## trigonal Li2CeN2 (#164)
Boltzmann equation in r2SCAN results
wave-like tunneling fraction of the lattice thermal conductivity at 300 K from the Boltzmann transport equation with r2SCAN: 5.00 %
ratio of maximum to minimum directional lattice thermal conductivity at 300 K from the Boltzmann transport equation with the r2SCAN functional: 1.48
lowest directional κ_L at 300 K (r2SCAN): 5.74 W/(m·K)
mean relative phonon linewidth at 300 K (BTE, r2SCAN): 4.90 %
r2SCAN BTE lattice thermal conductivity at 300 K, averaged over x, y and z: 7.59 W/(m·K)

## trigonal GaIrSe3 (#164)
Boltzmann equation in r2SCAN+rVV10 results
wave-like tunneling fraction of the lattice thermal conductivity at 300 K from the Boltzmann transport equation with r2SCAN: 0.00 %
mean relative phonon linewidth at 300 K (BTE, r2SCAN): 0.50 %

## 4H-carborundum
Boltzmann equation in r2SCAN results
wave-like tunneling fraction of the lattice thermal conductivity at 300 K from the Boltzmann transport equation with r2SCAN: 0.08 %
ratio of maximum to minimum directional lattice thermal conductivity at 300 K from the Boltzmann transport equation with the r2SCAN functional: 1.26
minimum principal component of κ_ph(300 K) from the BTE at the r²SCAN level: 341.73 W/(m·K)
mean relative phonon linewidth at 300 K (BTE, r2SCAN): 0.13 %
average κ_L (r2SCAN, 300 K): 400.3 W/(m·K)
experiment: thermal conductivity 5 W/(cm K), or 500 W/(m K) (4H)

## orthorhombic CaDy2Ta2WN6 (#62)
Boltzmann equation in r2SCAN results
wave-like tunneling fraction of the lattice thermal conductivity at 300 K from the Boltzmann transport equation with r2SCAN: 3.67 %
mean relative phonon linewidth at 300 K (BTE, r2SCAN): 0.87 %

## orthorhombic AgGaTeSe (#24)
Boltzmann equation in r2SCAN results
wave-like tunneling fraction of the lattice thermal conductivity at 300 K from the Boltzmann transport equation with r2SCAN: 16.00 %
ratio of maximum to minimum directional lattice thermal conductivity at 300 K from the Boltzmann transport equation with the r2SCAN functional: 1.14
minimum principal component of κ_ph(300 K) from the BTE at the r²SCAN level: 0.67 W/(m·K)
mean relative phonon linewidth at 300 K (BTE, r2SCAN): 5.40 %
average κ_L (r2SCAN, 300 K): 0.71 W/(m·K)

## monoclinic antimony tritelluride (Sb2Te3) (#12)
Boltzmann equation in r2SCAN+rVV10 results
wave-like tunneling fraction of the lattice thermal conductivity at 300 K from the Boltzmann transport equation with r2SCAN: 10.00 %
ratio of maximum to minimum directional lattice thermal conductivity at 300 K from the Boltzmann transport equation with the r2SCAN functional: 2.97
minimum principal component of κ_ph(300 K) from the BTE at the r²SCAN level: 0.63 W/(m·K)
mean relative phonon linewidth at 300 K (BTE, r2SCAN): 2.83 %
r2SCAN BTE lattice thermal conductivity at 300 K, averaged over x, y and z: 1.18 W/(m·K)
experiment: Sb2Te3 (R-3m): thermal conductivity 0.04 W/(cm K) (300 K)

## cubic Si3As4 (#215)
Boltzmann equation in r2SCAN+rVV10 results
wave-like tunneling fraction of the lattice thermal conductivity at 300 K from the Boltzmann transport equation with r2SCAN: 0.59 %
ratio of maximum to minimum directional lattice thermal conductivity at 300 K from the Boltzmann transport equation with the r2SCAN functional: 1.00
minimum principal component of κ_ph(300 K) from the BTE at the r²SCAN level: 20.46 W/(m·K)
mean relative phonon linewidth at 300 K (BTE, r2SCAN): 0.44 %
r2SCAN BTE lattice thermal conductivity at 300 K, averaged over x, y and z: 20.46 W/(m·K)

## stibioclaudetite (SbAsO3)
Boltzmann equation in r2SCAN+rVV10 results
wave-like tunneling fraction of the lattice thermal conductivity at 300 K from the Boltzmann transport equation with r2SCAN: 7.51 %
maximum-to-minimum directional phonon thermal conductivity ratio at 300 K from vdW-corrected r²SCAN: 2.58
minimum principal component of κ_ph(300 K) from the BTE at the r²SCAN level: 1.39 W/(m·K)
mean fractional phonon linewidth ⟨Γ/ω⟩ at T = 300 K from vdW-corrected r²SCAN: 2.2 %
r2SCAN BTE lattice thermal conductivity at 300 K, averaged over x, y and z: 2.33 W/(m·K)